{"formula": "Mn3 Na1 O6", "sg": "C2/m, No. 12", "case": "(010) surface, film thickness 8.4 Å", "xc": "r²SCAN", "surface energy [J/m2]": 1.0}
{"formula": "Co1 Mg1 Ru1 Si1", "sg": "F-43m, No. 216", "case": "(110) surface, film thickness 12.3 Å", "xc": "HSE06", "remark": "doubtful: it includes the strain energy of another functional's geometry", "surface energy [J/m2]": 2.0}
{"formula": "Sb1 Si1 Te3", "sg": "R-3, No. 148", "case": "(0001) surface", "xc": "r2SCAN+rVV10", "surface energy [J/m2]": 0.1}
{"formula": "PbHf2O2", "sg": "I4/mmm", "case": "(102) surface", "xc": "r²SCAN", "surface energy [J/m2]": 1.1}
{"formula": "Mg2La3Ag", "sg": "P4/mmm", "case": "(101) surface, 11.0 Å film", "xc": "LDA", "remark": "doubtful: it includes the strain energy of another functional's geometry", "surface energy [J/m2]": 1.0}
{"formula": "half-Heusler ZrIrAs", "sg": "F-43m, No. 216", "case": "(110) surface, film thickness 12.9 Å", "xc": "r2SCAN+SOC", "remark": "doubtful: it includes the strain energy of another functional's geometry", "surface energy [J/m2]": 1.8}
{"formula": "SrSn5Te6", "sg": "C2/m", "case": "(010) surface, 6.7 Å film", "xc": "HSE06", "remark": "doubtful: it includes the strain energy of another functional's geometry", "surface energy [J/m2]": 0.5}
{"formula": "Ba2 O3 Rb2", "sg": "C2/m, No. 12", "case": "(31-1) surface", "xc": "r²SCAN", "surface energy [J/m2]": 0.3}
{"formula": "rucklidgeite (PbBi2Te4)", "sg": "R-3m", "case": "(0001) surface", "xc": "r2SCAN+rVV10", "surface energy [J/m2]": 0.1}
{"formula": "Al2 Li1 N3 Sr1", "sg": "P6_3/mmc, No. 194", "case": "(10-10) surface", "xc": "r²SCAN", "surface energy [J/m2]": 0.7}
{"formula": "La1 Pt1", "sg": "Fm-3m, No. 225", "case": "(110) surface, film thickness 12.6 Å", "xc": "CHGNet 0.3.0 (machine-learned potential)", "surface energy [J/m2]": 0.7}
{"formula": "BaPdGe2", "sg": "R-3m", "case": "(11-20) surface, 12.8 Å film", "xc": "HSE06", "remark": "doubtful: it includes the strain energy of another functional's geometry", "surface energy [J/m2]": 0.7}
{"formula": "Ti1 V2", "sg": "I4/mmm, No. 139", "case": "(110) surface", "xc": "PBEsol", "surface energy [J/m2]": 2.4}
{"formula": "I6 K8 Pd1", "sg": "Fm-3m, No. 225", "case": "(100) surface", "xc": "r2SCAN+rVV10", "remark": "may be polar", "surface energy [J/m2]": 0.2}
{"formula": "N1 Zn1 Zr2", "sg": "Cmcm, No. 63", "case": "(010) surface", "xc": "r²SCAN", "surface energy [J/m2]": 1.7}
{"formula": "BBN", "sg": "I4/mmm, No. 139", "case": "(101) surface", "xc": "r²SCAN", "remark": "perhaps lowered by a distortion", "surface energy [J/m2]": 0.9}